Simulation summary

At the DFT-r2SCAN level, tetragonal V<sub>2</sub>WAl (space group No. 123) shows a size of the spin moment per vanadium atom with spin-orbit interaction included of 1.03 μ_B.
At the DFT-r2SCAN level, hexagonal ZnWN<sub>2</sub> (space group No. 194) shows a V/N of 9.8 Å³/atom.
At the DFT-HSE06 level, a tetragonal MgCdSe<sub>2</sub>(0 0 1) slab (space group No. 115) (outermost layer a half-occupied layer of Cd, subsurface Se, from the bulk band edges) shows a surface EA of 3.87 eV.
Experiment gives BaBi2O6 (P-31m) a band gap of 1.93 eV (PbSb2O6 type) and an optical gap of 1.93 eV (diffuse reflectance). According to DFT-HSE06, trigonal BaBi<sub>2</sub>O<sub>6</sub> (space group No. 162) has a calculated smallest direct gap of 2.99 eV, a bandgap calculated with spin–orbit coupling (SOC) of 2.98 eV, a ρ of 6.94 g/cc and a formation energy ΔE<sub>cp</sub> relative to the most competing phases of -11 meV atom⁻¹.
At the r²SCAN+U level, monoclinic Cs<sub>2</sub>PuBr<sub>4</sub>Cl<sub>2</sub> (space group No. 12) shows a magnitude of e²qQ/h at the Br site of 91.8 MHz, a maximum bromine nuclear quadrupole resonance (NQR) frequency of 47.1 MHz, an EFG V<sub>zz</sub> (Cl) of 5.56 ×10²¹ V/m², a Cl quadrupolar asymmetry parameter η<sub>Q</sub> of 0.20, a magnitude of e²qQ/h at the Cl site of 11.0 MHz and a maximum chlorine nuclear quadrupole resonance (NQR) frequency of 5.53 MHz.
At the DFT-r2SCAN level, Ta3Mn3Ir3Al2Tl (space group Imm2) (-1.5% biaxial strain in the (001) plane) shows a wavenumber of the lowest-lying optical phonon at the Brillouin zone centre (negative if imaginary) of 100.3 1/cm.
At the r²SCAN+rVV10 level, C13H8BrClFNO (space group P-1, #2) shows a bulk modulus B of 12 GPa.
According to r²SCAN+U, tetragonal CoMnCrO<sub>4</sub> (space group No. 91) (at 300 K) has a frequency at 50% cumulative lattice thermal conductivity of 83 1/cm and a frequency at 90% cumulative lattice thermal conductivity of 238 1/cm.
At the GW (G0W0@r²SCAN) level, tetragonal LaVO<sub>4</sub> (space group No. 88) shows a calculated lowest direct band-gap energy E<sub>dir</sub> of 5.179 eV.
At the DFT-r2SCAN level, KBeScSe3 (space group Cmcm) shows an avg. Bader charge (K) of 0.83 e, an avg. Bader charge (Be) of 1.63 e, an avg. Bader charge (Sc) of 1.82 e and an avg. Bader charge (Se) of -1.43 e.
According to DFT-r2SCAN, a vacant Si site complexed with a substitutional P impurity at the Si site in tetragonal HfSiO<sub>4</sub> (space group No. 141) (remark: P_Si–v_Si(-3) may not be converged; P_Si–v_Si(-5) has rearranged away from the named sites; P_Si–v_Si(-5) may not be converged; P_Si–v_Si can rearrange into a lower defect) has a (3-/5-) charge transition level above the VBM of 5.69 eV.
At the DFT-r2SCAN level, monoclinic LaBiO<sub>4</sub> (space group No. 14) shows an RMS atomic displacement (O, a axis, 298 K) of 0.097 angstrom, an rms displacement of O along the b axis at 298 K of 0.090 angstrom and an rms vibrational amplitude of oxygen in the c direction at 298 K of 0.093 angstrom.
According to DFT-r2SCAN, orthorhombic Mg<sub>6</sub>Ag<sub>5</sub> (space group No. 71) has an absorption cross section per particle volume (C<sub>abs</sub>/V) for a small sphere immersed in water, 400 to 700 nm of 15 μm²/μm³ and an absorption cross section per particle volume (C<sub>abs</sub>/V) for a small sphere immersed in water, 700 to 1350 nm of 2.0 μm²/μm³.
At the r²SCAN+rVV10 with HSE06 band edges level, a Pb(111) contact to SnSe monolayer (remark: this method failed a lab check: a barrier's change between two contacts, against spectra) shows an electron barrier height of 0.552 eV and a hole barrier height of 0.994 eV.
At the DFT-PBEsol level, a cubic LiNi<sub>2</sub>Be(3 1 1) slab (space group No. 225) (no spin) shows a work function of 3.19 eV.
According to r²SCAN+DMFT at 600 K, rhombohedral VSe (space group No. 166) (double counting: following, bands: r2scan, kelvin: 600) has a minimum of the magnetic-ion character at the VBM and at the CBM (DMFT, 0 if gapless or if the gap is set by a wide band) of 88 %.
At the DFT-r2SCAN level, cubic V<sub>6</sub>AsP (space group No. 200) shows a modulus of elasticity in shear of 129 GPa and a Young's modulus of elasticity of 323 GPa.
According to DFT-r2SCAN, hexagonal TmZn<sub>5</sub> (space group No. 194) has a number of 5d electrons per thulium atom in filled states of 3.0, a centroid of the occupied Tm 5d PDOS (E<sub>F</sub> = 0) of -2.25 eV, a number of 3d electrons per zinc atom in filled states of 10 and a centroid of the occupied Zn 3d PDOS (E<sub>F</sub> = 0) of -7.72 eV.
At the DFT-HSE06 level, monoclinic Au<sub>8</sub>Al (space group No. 12) shows a DOS within ~0.2 eV of E<sub>F</sub> of 0.239 states/eV per atom.
At the r²SCAN with HSE06 band edges level, a H interstitial defect in α-CdP<sub>2</sub> (in the growth that favours it most) shows a formation energy (E<sub>F</sub> = E<sub>g</sub>/2) of 1.46 eV.
At the DFT-HSE06 level, orthorhombic Ca<sub>3</sub>Ga<sub>2</sub>GeSi (space group No. 44) shows a calculated band gap of 0.00 eV.
According to DFT-HSE06, Cs4AtCl3 (space group Cmmm) has a calculated smallest direct gap of 4.70 eV, a bandgap calculated with spin–orbit coupling (SOC) of 3.99 eV and a calculated minimum vertical band gap in the presence of SOC of 3.99 eV.
At the DFT-r2SCAN level, hexagonal ScAuGe (space group No. 187) shows a N(E<sub>F</sub>) of 0.13 per eV per atom.
At the HSE06+D3 level, cubic Xe (space group No. 229) (at 4.5 GPa) shows a V/N of 42.5 Å³/atom.
At the r²SCAN+D3(BJ) level, a 2D form of rhombohedral NbS<sub>2</sub> (space group No. 166) (1 layer) shows a mean nearest-neighbor separation of 2.474 angstrom, a height difference Δz between the highest and lowest atoms of 3.047 angstrom and an a-axis lattice constant of 3.377 angstrom.
According to DFT-r2SCAN, orthorhombic Y<sub>4</sub>RuSe<sub>3</sub> (space group No. 65) has a ρλ along the worst axis of 45.7 ×10⁻¹⁶ Ω m².
At the MS1 level, a tetragonal Pd<sub>3</sub>Ni(1 0 0) slab (space group No. 139) (7.6 Å film) (remark: doubtful: it includes the strain energy of another functional's geometry) shows a surface energy σ of 1.67 J m-2.
At the r²SCAN+rVV10 level, I4/mmm Gd2BiO2(101) on Ia-3 Y2O3(110) (remark: this method failed a lab check: work of separation) shows a work of separation per unit area of 1.72 J m-2.
At the r²SCAN + SOC level, conduction electrons in monoclinic Lu(SeO<sub>3</sub>)F (space group No. 11) shows a Seebeck coefficient S at T = 300 K and doping concentration 1e+18 cm⁻³ of -572 μV K⁻¹, a Seebeck coefficient S at T = 300 K and doping concentration 1e+19 cm⁻³ of -375 μV K⁻¹, a Seebeck coefficient S at T = 300 K and doping concentration 1e+20 cm⁻³ of -187 μV K⁻¹ and a Seebeck coefficient S at T = 300 K and doping concentration 1e+21 cm⁻³ of -55 μV K⁻¹.
According to BEEF-vdW, D022 TaNi<sub>3</sub> (-3.6% biaxial strain in the (001) plane, other dimensions held) has a wavenumber of the lowest-lying optical phonon at the Brillouin zone centre (negative if imaginary) of 166.6 1/cm.
At the DFT-r2SCAN level, tetragonal La<sub>2</sub>ScGe<sub>2</sub> (space group No. 127) shows a width of the magnon spectrum of 80 meV.
According to SCAN+rVV10, trigonal YNi<sub>2</sub>P<sub>2</sub> (space group No. 164) has a V/N of 15.4 Å³/atom.